| Formula | Space group | Case | Theory | Remark | Result |
|---|---|---|---|---|---|
| RbK3(SeO4)2 | P-3m1 | - | r²SCAN | - | electric field gradient (EFG) Vzz at rubidium nuclei -7.08 ×10²¹ V/m²; EFG asymmetry parameter η at the Rb site 0.00; Rb quadrupolar coupling constant CQ (absolute value) 22.9 MHz; highest-frequency Rb NQR line 11.4 MHz; electric field gradient (EFG) Vzz at selenium nuclei -1.71 ×10²¹ V/m²; EFG asymmetry parameter η at the Se site 0.00 |
| Zr2Rh3Zn2 | C2/m | - | r²SCAN | - | computed electronic band gap 0.00 eV |
| TiAl | Pnma | - | r²SCAN | - | Fermi-level DOS projected onto Ti 3d orbitals (per eV per Ti atom) 0.75; Fermi-level DOS projected onto Al 3p orbitals (per eV per Al atom) 0.12 |
| Os(0001)/zircon-structured YPO4(100) | - | - | r2SCAN+rVV10 with HSE06 band edges | - | n-type Schottky barrier 3.93 eV |
| LaMg2NbN4 | Pmn2_1 | point defect Eu_La | r2SCAN with HSE06 band edges | - | ZPL energy for hole capture by the -1 charge state 2.07 eV; Franck–Condon shift for hole capture at charge -1 0.37 eV; average phonon energy ⟨ħω⟩ for hole trapping at a defect of charge -1 63 meV; lower-bound estimate of the Huang–Rhys parameter S for hole trapping in charge state -1 5.9; crossing-point barrier for nonradiative multiphonon hole capture by the center in charge state -1 1.96 eV; emission peak energy for radiative hole capture in charge state -1 1.70 eV |
| BaPt4Ge | C2/m | - | r²SCAN | - | bare conduction-electron plasma energy Ep 2.29 eV; lowest unscreened intraband plasma energy over electric-field directions 1.38 eV; lowest-energy plasmon 12.20 eV; −Re(ε)/Im(ε) at a wavelength of 633 nm 0.03; solar absorptivity of the opaque material 42 %; T_lum (film thickness 10 nm) 24 % |
| ZnHOF | Cm | - | GGA-PBEsol | - | one-third of the trace of the high-frequency dielectric tensor 2.804; n∞ (orientational average) 1.674 |
| CuMnHfSe4 | Imma | temperature: 300 K | r²SCAN | metallic, and in good metals electrons carry most of the heat; the lattice part leaves out scattering by electrons, so may be too high | lattice heat conductivity 2.7 W m⁻¹ K⁻¹; lattice thermal conductivity κl in the absence of isotopic disorder 2.7 W m⁻¹ K⁻¹; phonon thermal conductivity for a grain size of 100 nm 1.6 W m⁻¹ K⁻¹; phonon thermal diffusivity Dph 1.5 mm²/s; CV per unit volume 1.79 MJ/(m³ K); heat-capacity-weighted mean anharmonic linewidth relative to frequency (%) 3.1 |
| Ba3Ag2Sn2 | - | (001) thin film, thickness t ≈ 8 Å (ordered-cell indices) | r²SCAN | - | D(E) averaged from about 0.2 eV below to about 0.2 eV above EF 0.812 states/eV per atom |
| Nb5Mn4P4 | I4/m | - | r²SCAN | - | Fermi-level DOS projected onto Nb 4d orbitals (per eV per Nb atom) 0.62; Fermi-level DOS projected onto Mn 3d orbitals (per eV per Mn atom) 0.75; Fermi-level DOS projected onto P 3p orbitals (per eV per P atom) 0.076 |
| CaLaPd2P2 | P-3m1 | - | r²SCAN | - | E_form -1.30 eV/atom |
| cadmium chlorapatite (Cd5(PO4)3Cl) | - | - | r²SCAN | - | computed smallest valence-to-conduction band separation at the same k-point 3.00 eV |
| In2Ti2O7 | C2/m | - | r²SCAN | - | total magnetic moment per atom 0.00 Bohr magnetons per atom |
| YOF | P2_1/c | point defect O_i, at the defect's most favorable μ limit | r2SCAN with HSE06 band edges | - | defect formation energy at mid-gap 0.07 eV |
| GaCr4S8 | F-43m | - | r²SCAN | - | site magnetic moment (max.) 2.64 μ_B; net magnetization 0.53 T; absolute spin polarisation at the Fermi level 100 %; energy by which FM order is favored over the best competing order 15 meV per magnetic atom |
| CaTa2Sb2O11 | Cm | - | HSE | - | computed electronic band gap 3.72 eV |
| Y6SbO12 | R-3 | - | r²SCAN | - | electric field gradient (EFG) Vzz at yttrium nuclei -7.68 ×10²¹ V/m²; EFG asymmetry parameter η at the Y site 0.50; electric field gradient (EFG) Vzz at antimony nuclei 6.34 ×10²¹ V/m²; EFG asymmetry parameter η at the Sb site 0.00; Sb quadrupolar coupling constant CQ (absolute value) 83.3 MHz; highest-frequency Sb NQR line 25.0 MHz |
| Cu2GeSeS2 | Cmc2_1 | - | HSE | - | computed electronic band gap 1.29 eV |
| Ti3ZrO8 | I-42m | - | HSE | - | computed electronic band gap 4.04 eV |
| ZrF4 | P-1 | temperature: 300 K | r²SCAN | - | Λ_median of heat-carrying phonons 7.6 nm; median phonon group velocity (heat-carrying modes) 2.9 km s⁻¹; κ-weighted median phonon relaxation time 2.1 ps |
| Sr2AuAs | Fm-3m | - | GGA-PBEsol | - | lowest ω_opt(Γ) (< 0 if imaginary) 63.18 cm-1; directionally averaged lattice thermal conductivity κL at 300 K 1.197 W m⁻¹ K⁻¹; mean κ_lat of the monoisotopic crystal at T = 300 K 1.198 W m⁻¹ K⁻¹ |
| CsHoW2O8 | P-3m1 | - | r2SCAN shifted to the HSE06 gap | - | refractive index extrapolated to infinite wavelength 1.71; electronic dielectric constant 2.91; index of refraction n for 589 nm light 1.73; long-wavelength Δn 0.036; refractive-index anisotropy at 589 nm 0.038; Abbe value 40 |
| Mn2Co5Ga3 | R-3m | - | r²SCAN | - | d(log moment)/d(log volume) 1.15; bulk modulus of elasticity 179 GPa |
| TaW5Nb2 | I4/mmm | same cell size and shape as TaW5Mo2 | SCAN+rVV10 | - | D(E) averaged from about 0.2 eV below to about 0.2 eV above EF 0.409 states/eV per atom |
| Ni4Rh3Ir | C2/m | - | r²SCAN | - | total magnetic moment per atom 0.88 Bohr magnetons per atom |
| Mo4N3(011) | Imm2 | - | r²SCAN | - | surface energy 2.29 J/m² |
| In2TeSe | P-3m1 | - | LDA | - | average volume per atom 30.9 Å^3/atom |
| Ni5GeTe2 | I4/mmm | - | r2SCAN+rVV10 | - | nearest-neighbour bond length d(Ni–Ge) 2.47 Å; shortest Ni–Ni bond length 2.47 Å; nearest-neighbour bond length d(Ni–Te) 2.49 Å |
| Li4HfVO6 | C2 | - | r2SCAN+U | - | electric field gradient (EFG) Vzz at hafnium nuclei 11.5 ×10²¹ V/m²; EFG asymmetry parameter η at the Hf site 0.75; Hf quadrupolar coupling constant CQ (absolute value) 935 MHz; highest-frequency Hf NQR line 188 MHz; electric field gradient (EFG) Vzz at vanadium nuclei 5.29 ×10²¹ V/m²; EFG asymmetry parameter η at the V site 0.12 |
| SrIr4P3 | P4/mmm | - | BLYP | - | D(E) averaged from about 0.2 eV below to about 0.2 eV above EF 0.429 states/eV per atom |
| AsPO4 | Pnma | - | r2SCAN+rVV10 | - | O 2p orbital occupancy per atom 5.0; normalized first moment of the occupied O 2p projected density of states about the VBM -3.02 eV |
| V4CrGa | C2/m | - | r²SCAN | - | Ga 4p orbital occupancy per atom 2.8; mean energy of the filled gallium 4p states measured from the Fermi level -3.10 eV |